ordered RbNaSe<sub>0.5</sub>Te<sub>0.5</sub> in P4mm | r2SCAN+SOC | volume 34 Å³ per atom
(10-10) NiLiF<sub>6</sub> surface in R-3 | r2SCAN+U+rVV10 (remark: perhaps lowered by a distortion) | surface energy 0.3 J/m²
(111) Nb<sub>2</sub>UO<sub>7</sub> surface in Cmcm | r2SCAN | surface energy 0.8 J/m²
Cu3TaTe3S in R3m | r2SCAN+rVV10 | rms displacement at 298 K (Cu, c) 0.121 Å | rms displacement at 298 K (Cu, perpendicular to c) 0.113 Å | rms displacement at 298 K (Ta, c) 0.087 Å | rms displacement at 298 K (Ta, perpendicular to c) 0.079 Å | rms displacement at 298 K (Te, c) 0.108 Å | rms displacement at 298 K (Te, perpendicular to c) 0.096 Å
LaSc<sub>0.25</sub>Pd<sub>0.75</sub>O<sub>3</sub> in Pnma, disordered solid solution | r2SCAN | mean nearest neighbour distances (Sc–O) 2.09 Å | mean nearest neighbour distances (Pd–O) 2.10 Å
V<sub>9</sub>S<sub>16</sub> in C2/m | r2SCAN | surface energy of the lowest termination of the easiest face 0.11 J/m²
Ga<sub>2</sub>Li<sub>2</sub>GeS<sub>6</sub> in Fdd2 | r2SCAN+rVV10 | volume 21 Å³ per atom
(100) ordered PbS<sub>0.5</sub>Se<sub>0.5</sub> surface in Fmmm, 10.6 Å slab | HSE06 | surface electron affinity 4.1 eV
Cr<sub>2</sub>CuO<sub>6</sub> in P-1 | r2SCAN | calculated least direct gap 0.44 eV
BiCdS<sub>2</sub>Cl in C2/m | r2SCAN+D3(BJ) | electron effective mass 0.38 electron masses
Au<sub>2</sub>Pt<sub>7</sub>Ba<sub>3</sub> in R-3m | r2SCAN | plasma frequency 2.83 eV | rms Fermi velocity 3.52 ×10⁵ m/s | resistivity times mean free path 23.0 ×10⁻¹⁶ Ω m² | lowest plasma frequency 2.47 eV | highest plasma frequency 2.99 eV | resistivity times mean free path along best axis 21.5 ×10⁻¹⁶ Ω m²
Al<sub>2</sub>Rb<sub>2</sub>P<sub>2</sub>O in C2/m | r2SCAN | hole mass (along b) 0.29 m_e | hole mass (at 19° from the normal to the ab plane) 7.0 m_e | hole mass (at 19° from a) 22 m_e
NdMn12 in I-4m2 | r2SCAN | mean Bader basin volume (Nd) 20.2 Å³ | mean Bader basin volume (Mn) 16.1 Å³
Hf2PdZnGe2 in Pmc21 | r2SCAN | mean interband ε2 from 800 to 2500 nm 29
ordered AgBr<sub>0.5</sub>I<sub>0.5</sub> in P4/mmm | PBEsol+D3 | formation energy -0.5 eV per atom
RbNd2CuS4 in Cmcm, at 600 K | r2SCAN | frequency below which heat is carried (50%) 39 cm-1 | frequency below which heat is carried (90%) 94 cm-1
Zr<sub>2</sub>MgK<sub>2</sub>Se<sub>6</sub> in C2/m | r2SCAN+rVV10 | field gradient Vzz (K) -1.79 ×10²¹ V/m² | field gradient's asymmetry (K) 0.04 | quadrupole coupling size (K) 2.60 MHz | highest NQR line (K) 1.30 MHz | field gradient Vzz (Mg) -0.152 ×10²¹ V/m² | field gradient's asymmetry (Mg) 0.30
CrInTeO<sub>6</sub> in P-31c | r2SCAN | density 6.30 g/cm³ | energy above competing phases 13 meV/atom | cohesive energy 4.52 eV/atom
UBa<sub>2</sub>KO<sub>5</sub> in Immm | r2SCAN+U | mean Bader charge (K) 0.87 e | mean Bader charge (Ba) 1.53 e | mean Bader charge (U) 2.75 e | mean Bader charge (O) -1.33 e
BeCd3Se2Te2 in Pmm2, on the lattice of BeHg3Se2Te2 | HSE06 | calculated band gap 1.5 eV
PdNi<sub>2</sub>Si in Cmcm | r2SCAN | calculated band gap 0.0 eV
In<sub>6</sub>Rh<sub>4</sub>Sc<sub>3</sub>Hf<sub>3</sub> in Amm2 | r2SCAN | lattice constant a 6.586 Å | lattice constant b 12.86 Å | lattice constant c 7.423 Å | density 9.354 g/cm³ | mean distance to the nearest neighbour 2.814 Å
CeOs4P12 in Im-3 | HSE06 | calculated band gap 0.0 eV; vs experiment: optical gap = 0.3 eV (filled skutterudite, optical)
HfSc<sub>3</sub>Li<sub>3</sub>Se<sub>8</sub> in R-3m | r2SCAN | mean Bader charge (Li) 0.91 e | mean Bader charge (Sc) 1.81 e | mean Bader charge (Hf) 2.12 e | mean Bader charge (Se) -1.28 e
ZnHfMg<sub>14</sub> in P-6m2 | r2SCAN | electrons per atom (filled shells, Hf 5d) 4.1 | band centre from the Fermi level (filled shells, Hf 5d) -1.12 eV | electrons per atom (filled shells, Zn 3d) 10 | band centre from the Fermi level (filled shells, Zn 3d) -7.40 eV
ordered ZnTe<sub>0.5</sub>S<sub>0.5</sub> in P-4m2, holes in the valence band | r2SCAN + spin-orbit coupling | Seebeck coefficient at 300 K (doping 1e+18 per cm³) 365 μV/K | Seebeck coefficient at 300 K (doping 1e+19 per cm³) 187 μV/K | Seebeck coefficient at 300 K (doping 1e+20 per cm³) 90 μV/K | Seebeck coefficient at 300 K (doping 1e+21 per cm³) 55 μV/K
CsTlHgBr4 in P21/m | r2SCAN+rVV10 | energy above hull 23 meV/atom | cohesive energy 2.50 eV/atom | density 5.74 g/cm³ | formation energy with spin-orbit coupling -1.075 eV/atom
CoSr<sub>2</sub>PoO<sub>6</sub> in P2<sub>1</sub>/c | r2SCAN+U | energy above hull 20 meV/atom | density 6.68 g/cm³ | formation energy with spin-orbit coupling -1.945 eV/atom
PtCr<sub>3</sub>V<sub>4</sub> in P4/mmm | r2SCAN | elastic constant (C11) 263 GPa | elastic constant (C12) 97.4 GPa | elastic constant (C13) 75.7 GPa | elastic constant (C33) 302 GPa | elastic constant (C44) 85.7 GPa | elastic constant (C66) 112 GPa
In<sub>5</sub>ZnO<sub>8</sub> in F-43m | a learned potential, quasi-harmonic to first order, on a structure that the potential relaxed and DFT didn't | mean linear thermal expansion at 300 K by a learned potential 6.4 10⁻⁶/K | mean linear thermal expansion from 300 to 1000 K by a learned potential 7.6 10⁻⁶/K | mean Grüneisen parameter at 300 K by a learned potential 1.15 | thermal pressure coefficient at 300 K by a learned potential 2.95 MPa/K | thermal expansion along a at 300 K by a learned potential 6.4 10⁻⁶/K | thermal expansion along b at 300 K by a learned potential 6.4 10⁻⁶/K
SnSbAs in Imm2 | r2SCAN+rVV10 | volume 26 Å³ per atom
Al<sub>2</sub>Ga<sub>3</sub>Hf<sub>3</sub> in Cmcm | r2SCAN | permittivity at 633 nm (ε1) 6.0 | permittivity at 633 nm (ε2) 23